Calculated properties

At the PET-MAD-S 1.6 (machine-learned potential) level, MoNbN2 [No. 162] shows a unit cell volume (Z = 3) of 125.1 Å³.
According to r2SCAN+rVV10, C10H9Cl2N3Zn [No. 2] has a unit cell volume of 546.5 Å³ and a number of formula units Z of 2.
According to r2SCAN+U, Fe2LiF6 [No. 65] has a unit cell volume of 409.7 Å³ and a number of formula units Z of 4.
At the PBE+D3 level, SnPbP2 [No. 160] shows a unit cell volume (hexagonal axes) of 382.4 Å³ and a number of formula units Z of 3.
At the DFT-r2SCAN level, WTi2C3 [No. 164] shows a unit cell volume of 61.02 Å³ and a number of formula units Z of 1.
At the r2SCAN+SOC level, Pt2BaAs [No. 122] shows a unit cell volume (Z = 4) of 440.7 Å³.
According to DFT-PBE, Al has a unit cell volume (4 atoms) of 66.05 Å³.
According to DFT-r2SCAN, AlCoZnO4 [No. 74] has a unit cell volume of 262.6 Å³ and a number of formula units Z of 4.
At the r2SCAN+rVV10 level, C4H10N4S2 [No. 14] shows a unit cell volume of 841.6 Å³ and a number of formula units Z of 4.
At the MACE-MPA-0 (machine-learned potential) level, InCuMg2Se4 [No. 8] shows a unit cell volume (16 atoms) of 419.5 Å³.
At the DFT (LDA) level, RuSrO3 [No. 11] shows a unit cell volume (10 atoms) of 120.1 Å³.
According to r2SCANh, Cd4SiSe6 [Cc] has a unit cell volume (Z = 4) of 1169 Å³.
According to DFT-r2SCAN, IrNaIO6 [No. 149] has a unit cell volume of 118.5 Å³ and a number of formula units Z of 1.
According to DFT-PBEsol, ScIn2AlO6 [R3] has a unit cell volume (hexagonal axes) of 335.1 Å³ and a number of formula units Z of 3.
According to DFT-PBEsol, ordered MgIn0.5Ga1.5O4 [No. 166] has a unit cell volume (hexagonal axes) of 463.8 Å³ and a number of atoms in the cell of 42.
At the PET-MAD-S 1.6+D3(BJ) (machine-learned potential) level, Cs2Na3Br5 [C2/m] shows a unit cell volume of 679.8 Å³ and a number of formula units Z of 2.